Simulation summary

| formula | space group | method | result |
|---|---|---|---|
| Ca8LaPt6 | R-3 | DFT-r2SCAN | main component V_zz of the EFG tensor at La 5.33 ×10²¹ V/m²; lanthanum electric field gradient (EFG) asymmetry parameter 0.00; La NQCC (absolute value) 26.5 MHz; highest nuclear quadrupole resonance frequency of lanthanum 5.69 MHz |
| Y2Ta4Zn3C3 (yttrium tantalum zinc carbide) | C2/c | DFT-r2SCAN | main component V_zz of the EFG tensor at Y 8.74 ×10²¹ V/m²; yttrium electric field gradient (EFG) asymmetry parameter 0.25 |
| YCo2SiP | I4mm | DFT-r2SCAN | main component V_zz of the EFG tensor at Si 3.49 ×10²¹ V/m²; silicon electric field gradient (EFG) asymmetry parameter 0.00; main component V_zz of the EFG tensor at P 3.73 ×10²¹ V/m²; phosphorus electric field gradient (EFG) asymmetry parameter 0.00 |
| GdAu intermetallic | Cmcm | DFT-r2SCAN | main component V_zz of the EFG tensor at Gd 3.03 ×10²¹ V/m²; gadolinium electric field gradient (EFG) asymmetry parameter 0.99; Gd NQCC (absolute value) 93.1 MHz; highest nuclear quadrupole resonance frequency of gadolinium 53.6 MHz |
| CuPdSe2 (copper palladium selenide) | P-1 | DFT-r2SCAN | main component V_zz of the EFG tensor at Cu 2.60 ×10²¹ V/m²; copper electric field gradient (EFG) asymmetry parameter 0.74; Cu NQCC (absolute value) 13.8 MHz; highest nuclear quadrupole resonance frequency of copper 7.51 MHz |
| AgRhIrO6 (silver rhodium iridium oxide) | P-31c | DFT-r2SCAN | main component V_zz of the EFG tensor at Ag 4.09 ×10²¹ V/m²; main component V_zz of the EFG tensor at Rh 2.74 ×10²¹ V/m²; rhodium electric field gradient (EFG) asymmetry parameter 0.65; main component V_zz of the EFG tensor at O -7.70 ×10²¹ V/m²; oxygen electric field gradient (EFG) asymmetry parameter 0.17 |
| CuMn3Cr2(PO4)6 | P1 | r2SCAN+U | main component V_zz of the EFG tensor at Cu 27.5 ×10²¹ V/m²; copper electric field gradient (EFG) asymmetry parameter 0.53; Cu NQCC (absolute value) 147 MHz; highest nuclear quadrupole resonance frequency of copper 76.6 MHz |
| VRh2Pt6 intermetallic | C2/m | DFT-r2SCAN | main component V_zz of the EFG tensor at V -0.25 ×10²¹ V/m²; vanadium electric field gradient (EFG) asymmetry parameter 0.77; V NQCC (absolute value) 0.315 MHz; highest nuclear quadrupole resonance frequency of vanadium 0.063 MHz; main component V_zz of the EFG tensor at Rh -1.67 ×10²¹ V/m²; rhodium electric field gradient (EFG) asymmetry parameter 0.67 |
| CaLa2NpN4 (calcium lanthanum neptunium nitride) | Fmm2 | DFT-r2SCAN | main component V_zz of the EFG tensor at Ca 3.84 ×10²¹ V/m²; calcium electric field gradient (EFG) asymmetry parameter 0.28; Ca NQCC (absolute value) 3.79 MHz; highest nuclear quadrupole resonance frequency of calcium 0.806 MHz; main component V_zz of the EFG tensor at La -3.77 ×10²¹ V/m²; lanthanum electric field gradient (EFG) asymmetry parameter 0.76 |
| La6RuPdPt2 intermetallic | R3 | DFT-r2SCAN | main component V_zz of the EFG tensor at Ru -4.16 ×10²¹ V/m²; ruthenium electric field gradient (EFG) asymmetry parameter 0.00; Ru NQCC (absolute value) 46.2 MHz; highest nuclear quadrupole resonance frequency of ruthenium 13.9 MHz; main component V_zz of the EFG tensor at Pd -6.31 ×10²¹ V/m²; palladium electric field gradient (EFG) asymmetry parameter 0.00 |
| Ti12NbSn3 intermetallic | Pmmm | DFT-r2SCAN | main component V_zz of the EFG tensor at Nb 6.68 ×10²¹ V/m²; niobium electric field gradient (EFG) asymmetry parameter 0.43; Nb NQCC (absolute value) 51.7 MHz; highest nuclear quadrupole resonance frequency of niobium 8.49 MHz |
| TiRuPtGa intermetallic | I-4m2 | DFT-r2SCAN | main component V_zz of the EFG tensor at Ti -0.88 ×10²¹ V/m²; titanium electric field gradient (EFG) asymmetry parameter 0.00; Ti NQCC (absolute value) 5.26 MHz; highest nuclear quadrupole resonance frequency of titanium 1.13 MHz; main component V_zz of the EFG tensor at Ru 4.77 ×10²¹ V/m²; ruthenium electric field gradient (EFG) asymmetry parameter 0.00 |
| CsTlCu2Se2 (cesium thallium copper selenide) | Cmcm | r2SCAN+rVV10 | main component V_zz of the EFG tensor at Cu -8.96 ×10²¹ V/m²; copper electric field gradient (EFG) asymmetry parameter 0.00; Cu NQCC (absolute value) 47.6 MHz; highest nuclear quadrupole resonance frequency of copper 23.8 MHz; main component V_zz of the EFG tensor at Se -11.6 ×10²¹ V/m²; selenium electric field gradient (EFG) asymmetry parameter 0.65 |
| Cs2KUCl6 (cesium potassium uranium chloride) | Fm-3m | r2SCAN+U | main component V_zz of the EFG tensor at Cs 0.00 ×10²¹ V/m²; main component V_zz of the EFG tensor at K 0.00 ×10²¹ V/m²; main component V_zz of the EFG tensor at U 0.00 ×10²¹ V/m²; main component V_zz of the EFG tensor at Cl 1.44 ×10²¹ V/m²; chlorine electric field gradient (EFG) asymmetry parameter 0.00; Cl NQCC (absolute value) 2.85 MHz |
| YPtZn intermetallic | Pnma | DFT-r2SCAN | main component V_zz of the EFG tensor at Y 4.24 ×10²¹ V/m²; yttrium electric field gradient (EFG) asymmetry parameter 0.03; main component V_zz of the EFG tensor at Zn -3.31 ×10²¹ V/m²; zinc electric field gradient (EFG) asymmetry parameter 0.38; Zn NQCC (absolute value) 9.77 MHz; highest nuclear quadrupole resonance frequency of zinc 2.86 MHz |
| V3Zn2C | P4132 | DFT-r2SCAN | main component V_zz of the EFG tensor at V 8.99 ×10²¹ V/m²; vanadium electric field gradient (EFG) asymmetry parameter 0.86; V NQCC (absolute value) 11.3 MHz; highest nuclear quadrupole resonance frequency of vanadium 2.23 MHz; main component V_zz of the EFG tensor at Zn -2.21 ×10²¹ V/m²; zinc electric field gradient (EFG) asymmetry parameter 0.00 |